Simulation summary

* WZ InP: r2SCAN+rVV10 shifted to the HSE06 gap ordinary refractive index at 589 nm 3.30, real part of the refractive index for E ∥ c at 589 nm 3.37; vs measured: InP (F-43m): refractive index 3.1 (at 4000 nm); InP (zincblende, F-43m): refractive index 3.45 (298 K)
* NbHPo2 [No. 160]: r2SCAN+rVV10 shifted to the HSE06 gap ordinary refractive index at 589 nm 5.07, real part of the refractive index for E ∥ c at 589 nm 4.50
* Li2NbP2O8 [No. 58]: r2SCAN shifted to the HSE06 gap refractive index na at 589 nm 1.77, index of refraction for b-polarized light (589 nm) 1.77, real part of the refractive index for E ∥ c at 589 nm 1.74
* KNaAuP [P21/m]: r2SCAN+rVV10 shifted to the HSE06 gap index of refraction for b-polarized light (589 nm) 3.38, n (λ = 589 nm, E at 30° to c) 2.59, n(589 nm) at 45° from the a axis 3.57
* TiMgCu2Se4 [No. 121]: r2SCAN shifted to the HSE06 gap ordinary refractive index at 589 nm 3.45, real part of the refractive index for E ∥ c at 589 nm 4.08
* ordered Hg0.5Zn0.5Te [No. 26]: r2SCAN+rVV10 shifted to the HSE06 gap refractive index na at 589 nm 3.32, index of refraction for b-polarized light (589 nm) 3.35, real part of the refractive index for E ∥ c at 589 nm 3.36
* Ga2CaBa2As4 [No. 12]: r2SCAN+rVV10 shifted to the HSE06 gap n (λ = 589 nm, E at 13° to c) 3.61, index of refraction for b-polarized light (589 nm) 3.68, n(589 nm) at 33° from the a axis 3.95
* Ni2V3WP6O24 [No. 1]: r2SCAN+U shifted to the HSE06 gap n (λ = 589 nm, E at 31° to c) 1.91, n(589 nm) at 15° from the a axis 1.94, refractive index at 589 nm in a direction 50° from the b axis 2.00
* LiAgGeO3 [Pnma]: r2SCAN shifted to the HSE06 gap refractive index na at 589 nm 2.07, index of refraction for b-polarized light (589 nm) 2.19, real part of the refractive index for E ∥ c at 589 nm 2.13
* HgBiKF6 [No. 163]: r2SCAN shifted to the HSE06 gap ordinary refractive index at 589 nm 1.64, real part of the refractive index for E ∥ c at 589 nm 1.56
* Li2Cu2O(SO4)2 [P42]: r2SCAN shifted to the HSE06 gap ordinary refractive index at 589 nm 1.67, real part of the refractive index for E ∥ c at 589 nm 1.83
* InHg7S6Cl5 [No. 2]: r2SCAN+rVV10 shifted to the HSE06 gap refractive index at 589 nm in a direction 40° from the b axis 2.34, n (λ = 589 nm, E at 54° to c) 2.48, n (λ = 589 nm, E at 51° to c) 2.54